Computed values

We ran MACE-MPA-0 (machine-learned potential) on hexagonal AlHgSe in P-6m2, No. 187 (remark: without LO-TO splitting) and found that its highest optical phonon frequency at Γ is 366 cm⁻¹.
When orthorhombic ZrHfCN in Pmma, No. 51 is calculated with PET-MAD-S 1.6 (machine-learned potential) (remark: without LO-TO splitting), the highest optical phonon frequency at Γ is 702 cm⁻¹.
We ran PBEsol on tetragonal CdAlLa2 in P4/mmm, No. 123 (with the lattice vectors of La2InCd) (remark: without LO-TO splitting) and found that its highest optical phonon frequency at Γ is 186 cm⁻¹.
When Mg2PSe in R3m is calculated with r2SCAN (remark: without LO-TO splitting), the highest optical phonon frequency at Γ is 387 cm⁻¹.